DFT results

Compound	Space group	System	Theory	Remark	Result
Ba3Gd(BO3)3	R-3	-	DFT (r2SCAN)	-	principal component of the electric field gradient at the barium site -6.93 ×10²¹ V/m²; Ba-site field-gradient asymmetry parameter 0.76; magnitude of e²qQ/h at the Ba site 39.5 MHz; highest pure quadrupole resonance frequency of barium 21.6 MHz; principal component of the electric field gradient at the boron site 2.64 ×10²¹ V/m²; B-site field-gradient asymmetry parameter 0.16
a-Ge10Te83S7 (at.%)	-	-	r2SCAN+rVV10	a learned potential made the glass	phonon heat capacity Cv(500 K) in the harmonic approximation 0.213 J/g·K; phonon heat capacity Cv(600 K) in the harmonic approximation 0.214 J/g·K
Ni3(AsO4)2	P-1	-	r2SCAN+U	-	Curie–Weiss temperature -52 K
Cl4CoF2K2	#12	-	r2SCAN+U	-	average volume per atom 22 Å^3/atom
N5Si3Y	#19	antisite N on the Si sublattice, under growth conditions most conducive to the defect, on the 4a site at (0.03, 0.66, 0.84)	r2SCAN with HSE06 band edges	further charges may be stable	defect formation energy with EF halfway between the VBM and CBM 7.11 eV
Zn in place of Ge or Si at the interface of Si0.5Ge0.5 on Si(001)	-	1.69×10¹⁴ per cm²	DFT (r2SCAN)	the alloy is an ordered stand-in	site energy when replacing silicon in the second atomic layer of Si0.5Ge0.5, with the main interface site taken as zero 0.00 eV; E(Ge site, bulk Si0.5Ge0.5) − E(main interface site) 0.05 eV; E(Si site, bulk Si0.5Ge0.5) − E(main interface site) -0.07 eV
4H-CSi	-	vacancy–vacancy defect pair (V(C)–V(Si))	hybrid DFT (HSE06)	v_Si(-4) may not be converged; v_Si can rearrange into a lower defect	binding energy Eb (> 0 is attractive) for Fermi level at the conduction band minimum 2.54 eV
AlGa2Zn9	#123	-	DFT (r2SCAN)	-	number of 3p electrons per aluminum atom in filled states 3.3; DOS-weighted average of E − EF over occupied Al 3p states -4.21 eV
Bi3Ca2F20K3Sr2	#65	-	r2SCAN+U, scaled to measurement	-	photoluminescence (PL) emission energy of divalent manganese from r2SCAN with a Hubbard U correction 2.10 eV
CrF4Mg	#15	evaluated at temperature T = 600 K	r2SCAN+U	-	κ-weighted median phonon group velocity for transport along the least conductive direction 1.6 km s⁻¹; median lifetime of heat-carrying phonons along the direction of lowest thermal conductivity 1.8 ps
Ba2CeLi2S5	#12	-	DFT (r2SCAN)	-	magnitude of e²qQ/h at the Ba site 43.3 MHz; highest pure quadrupole resonance frequency of barium 22.5 MHz; principal component of the electric field gradient at the cerium site 10.7 ×10²¹ V/m²; Ce-site field-gradient asymmetry parameter 0.92
Br6GeSbTl	#149	neutral Br monovacancy, relative to the pure elements, supercell of 27 atoms	DFT-PBEsol	-	formation energy E_f 2.2 eV
pre-perovskite PbTiO3	I4/m	Bi on Pb's site	hybrid DFT (HSE06)	further charges may be stable	(0/+) thermodynamic transition level above the valence band edge 3.37 eV; donor ionization energy (0/+) 0.14 eV
K2S3	#36	mobile holes (h⁺)	HSE06 with spin–orbit coupling	-	max. power factor/τ (T = 300 K) 9.5 ×10¹⁰ W/(m K² s); max. power factor/τ (T = 600 K) 12 ×10¹⁰ W/(m K² s); max. power factor/τ (T = 900 K) 12 ×10¹⁰ W/(m K² s)
Pt2Rh3Ti4	#12	-	DFT (r2SCAN)	-	absorptive part of the interband relative permittivity at 3 eV 25; absorptive part of the interband relative permittivity at 5 eV 11
Ba2P3	P21/c	-	r2SCAN+rVV10 shifted to the HSE06 gap	-	refractive index n at 3° from [100] (λ = 589 nm) 3.42; principal refractive index at 589 nm (axis nearly normal to the ab plane) 3.95; index of refraction along b at a wavelength of 589 nm 4.03
Ba2O10W3(001) slab	#12	terminated by half a layer of O, with WO2 beneath	r2SCAN+U	-	surface formation energy 0.7 J m⁻²
Al4CoRh2	#123	-	DFT (r2SCAN)	-	CIELAB lightness L* 77; colour parameter a* 2; CIELAB b* (+ yellow, − blue) 2; CIELAB chroma C* 3
Cs2KO7Pa2	#139	-	DFT (r2SCAN)	-	net spin moment with SOC 0.00 μB per formula unit
LiPu2S4Tl	#63	-	DFT (r2SCAN)	-	net magnetization 0.0 μB/atom
Bi4O11V2	#2	-	DFT (r2SCAN)	-	shear elastic modulus 38.9 GPa; Young's modulus of elasticity 94.0 GPa; Poisson's ratio (μ) 0.21; density 7.41 g/cc; bulk modulus (K) 51.2 GPa; universal elastic anisotropy index 0.54
Bi10O24Se3	#5	-	DFT (r2SCAN)	-	number of 6s electrons per bismuth atom in filled states 1.8; normalized first moment of the occupied Bi 6s projected density of states about the VBM -7.92 eV; number of 6p electrons per bismuth atom in filled states 1.3; normalized first moment of the occupied Bi 6p projected density of states about the VBM -3.25 eV; number of 4p electrons per selenium atom in filled states 1.4; normalized first moment of the occupied Se 4p projected density of states about the VBM -5.97 eV
NTi2Zn MAX phase	-	-	DFT (r2SCAN)	-	ΔHf -1.1 eV/atom
ordered Ga0.375Al0.625P0.25As0.75	#160	Mg substitutional on Al (site 4 of 5), 1 in every 15 substituted	hybrid DFT (HSE06)	-	calculated largest spacing between adjacent energy levels near the Fermi level 1.697 eV; calculated energy gap between occupied and unoccupied states 0.000 eV
SiO2 (100) (P41212) on cubic Sc2O3 (110)	-	-	r2SCAN+rVV10	-	closest atomic contact across the interface 1.63 Å
Ag2MgF5	Pbcn	-	DFT (r2SCAN)	-	mean Bader charge on silver atoms 1.03 e; mean Bader charge on magnesium atoms 1.79 e; mean Bader charge on fluorine atoms -0.77 e
CaIn2Y3(100) slab	#51	Y2In2-terminated, with CaY beneath	DFT (r2SCAN)	-	work function 3.7 eV
C4MgY8	#12	-	DFT (r2SCAN)	-	partial DOS of Y 4d states at EF per eV and Y atom 0.65; partial DOS of C 2p states at EF per eV and C atom 0.068
C22H22CoN8O6S2	P-1	-	r2SCAN+rVV10	-	shear elastic modulus 7.0 GPa; Young's modulus of elasticity 17.9 GPa; Poisson's ratio (μ) 0.28; density 1.66 g/cc; bulk modulus (K) 11.5 GPa; universal elastic anisotropy index 3.2
Cu2P4Sr	#139	-	DFT (r2SCAN)	-	R(450 nm) 34 %; R(550 nm) 28 %; R(633 nm) 29 %; R(650 nm) 30 %
Cu2GeS2Te2Zn	#42	-	DFT (r2SCAN)	-	phonon band centre 161 1/cm; Debye characteristic temperature from the first moment of the phonon spectrum 310 K; largest frequency gap in the phonon band structure 28 1/cm; zero-point energy (ZPE) 30.0 meV per atom; specific isochoric heat capacity cv at T = 298 K 0.321 J/g·K
Y2MnIr4Si3	P-4m2	-	DFT (r2SCAN)	-	net magnetization 0.0 μB/atom